Calculations on Co5CuTi6 (space group Cmmm) with MACE-MPA-0 (machine-learned potential) yield a unit cell volume (Z = 2) of 322.0 Å³.
Calculations on Cd3MgO4 (space group P-43m, No. 215) with AM05 yield a volume of the conventional unit cell of 121.4 Å³ and a number of formula units Z of 1.
With r2SCAN+SOC, we obtain for BaSiF6 (space group R-3m, No. 166) a volume of the conventional unit cell (hexagonal axes, Z = 3) of 313.3 Å³ and a volume per atom of 13.05 Å³.
Calculations on ZnLi (space group Pm-3m, No. 221) with PBE yield a conventional cell volume of 29.77 Å³, a number of atoms in the cell of 2 and a volume per atom of 14.88 Å³.
With HSE06+D3(BJ), we obtain for Zr2I5F (space group Amm2, No. 38) a unit-cell volume of 554.8 Å³ and a number of formula units Z of 2.
Calculations on VMg4O5 (space group P63/mmc, No. 194) with r2SCAN+U yield a unit cell volume of 378.0 Å³ and a number of formula units Z of 4.
Calculations on Al6Se7 (space group P21/m, No. 11) with PBEsol yield a unit cell volume (26 atoms) of 536.3 Å³.
With r2SCAN, we obtain for CdAgRbSe2 (space group I-4m2, No. 119) a cell volume V (Z = 2) of 277.0 Å³.
With r2SCAN+rVV10, we obtain for Tl2Ge2Se5 (space group C2/c, No. 15) a cell volume V of 2079 Å³ and a number of atoms in the cell of 72.
With r2SCAN, we obtain for SnNaP (space group R3m, No. 160) a cell volume (hexagonal axes, Z = 3) of 233.7 Å³.
With PBEsol, we obtain for Ba2Cs2PAs (space group P4mm, No. 99) a volume of the conventional unit cell (6 atoms) of 254.7 Å³ and a volume per atom of 42.46 Å³.
With r2SCAN+D3(BJ), we obtain for TiHf2WS5Se3 (space group Pm, No. 6) a conventional cell volume of 256.8 Å³ and a number of formula units Z of 1.
Calculations on PdIn (space group Pm-3m, No. 221) with LDA yield a unit cell volume of 33.20 Å³, a number of formula units Z of 1 and a volume per atom of 16.60 Å³.
Calculations on Tm5Pt3 (space group P63/mcm) with r2SCAN yield a unit cell volume (Z = 2) of 360.3 Å³.
With r2SCAN+rVV10, we obtain for Pr4Ca3C2Br10 (space group C2/m, No. 12) a conventional cell volume of 1123 Å³ and a number of formula units Z of 2.
With r2SCAN, we obtain for W2IrCo (space group I4/mmm) a unit cell volume (8 atoms) of 111.5 Å³.
Calculations on V3Ta2CN4 (space group Cm, No. 8) with PBEsol yield a conventional cell volume (Z = 2) of 189.1 Å³.
With rigid-ion Morse (force field), we obtain for ordered Ge0.25Si0.75O2 (space group P3, No. 143) a unit-cell volume of 211.5 Å³ and a number of atoms in the cell of 12.
Calculations on rocksalt EuO with r2SCAN0 yield a unit cell volume of 133.8 Å³ and a number of atoms in the cell of 8.
With r2SCAN, we obtain for Sc2YO4 (space group Cmcm, No. 63) a cell volume V of 331.8 Å³, a number of atoms in the cell of 28 and a volume per atom of 11.85 Å³.
With r2SCAN, we obtain for InGeSe3 (space group P-31m, No. 162) a unit cell volume (Z = 2) of 268.9 Å³ and a volume per atom of 26.89 Å³.
Calculations on ordered Mg0.5Zn0.5O (space group P4/mmm, No. 123) with LAK yield a unit cell volume (4 atoms) of 38.92 Å³.
With r2SCAN+rVV10, we obtain for K2SiP2 (space group Ibam) a volume of the unit cell (20 atoms) of 532.8 Å³.
With PET-OMat-S (machine-learned potential), we obtain for Ni2Cu2RhNb (space group Imm2, No. 44) a cell volume V (12 atoms) of 151.7 Å³.
Calculations on rocksalt BaS (space group Fm-3m, No. 225) with PET-OMat-S+D3(BJ) (machine-learned potential) yield a cell volume V (8 atoms) of 260.8 Å³.
Calculations on WMgNa4O6 (space group C2, No. 5) with r2SCAN+rVV10 yield a unit cell volume (24 atoms) of 266.6 Å³ and a volume per atom of 11.11 Å³.
With PBE, we obtain for GaBP2 (space group R3m) a volume of the unit cell (hexagonal axes, Z = 3) of 194.1 Å³.
With r2SCAN, we obtain for Bi2CaO4 (space group C2/m, No. 12) a unit cell volume (28 atoms) of 490.8 Å³.
Calculations on InTi2TaB (space group P4/mmm, No. 123) with r2SCAN yield a conventional cell volume (5 atoms) of 81.41 Å³.
Calculations on CoLuBN (space group P4/nmm, No. 129) with MS1 yield a unit cell volume (Z = 2) of 85.24 Å³.
With PBEsol, we obtain for CuRh2Ti3 (space group P-3m1, No. 164) a unit-cell volume (6 atoms) of 86.29 Å³ and a volume per atom of 14.38 Å³.
With optB88-vdW, we obtain for Pt10RhIr (space group I4/mmm, No. 139) a volume of the conventional unit cell of 372.5 Å³ and a number of atoms in the cell of 24.